First-principles data

LuBiSe3 (space group P21/m) | vdW-DF3-opt2 | cell volume V (10 atoms): 279.2 Å³ | volume per atom: 27.92 Å³
4H-Ge (space group P63/mmc) | PET-MAD-S 1.6 (machine-learned potential) | unit-cell volume: 184.2 Å³ | number of atoms in the cell: 8
tetragonal NaCmTiO4 (space group P4/nmm) | DFT (r2SCAN) | unit cell volume: 179.1 Å³ | number of atoms in the cell: 14
tetragonal NaAlGe (space group P4/nmm) | DFT (PBEsol) | unit cell volume: 126.4 Å³ | number of atoms in the cell: 6 | volume per atom: 21.07 Å³
orthorhombic MgPd4Au (space group Cmmm) | DFT (r2SCAN) | cell volume: 185.6 Å³ | number of atoms in the cell: 12
triclinic La3Fe2Ru4 (space group P-1) | DFT (r2SCAN) | unit cell volume (Z = 2): 334.8 Å³
zincblende ZnTe | PBEsol+U | cell volume: 224.6 Å³ | number of atoms in the cell: 8
monoclinic HfZrSeS5 (space group Pm) | r2SCAN+rVV10 | cell volume: 170.4 Å³ | number of formula units Z: 1